Simulation summary

r²SCAN+rVV10 run on monoclinic Bi2 Se3 [No. 12] (remark: has imaginary modes) finished: minimum phonon frequency (negative if imaginary) = -14 cm⁻¹, maximum phonon frequency = 194 cm⁻¹
DFT-r2SCAN run on tetragonal F7 Rb3 Si1 [No. 127] (remark: has imaginary modes) finished: minimum phonon frequency (negative if imaginary) = -17 cm⁻¹, maximum phonon frequency = 787 cm⁻¹, highest long-wavelength LO phonon frequency ωLO = 783 cm⁻¹
r²SCAN+U run on rhombohedral Ca1 Ni1 O8 Se2 [No. 148] (remark: has imaginary modes) finished: minimum phonon frequency (negative if imaginary) = -63 cm⁻¹, maximum phonon frequency = 919 cm⁻¹, highest long-wavelength LO phonon frequency ωLO = 915 cm⁻¹
r²SCAN+rVV10 run on orthorhombic S1 Sn3 Te2 [No. 71] (remark: has imaginary modes) finished: minimum phonon frequency (negative if imaginary) = -117 cm⁻¹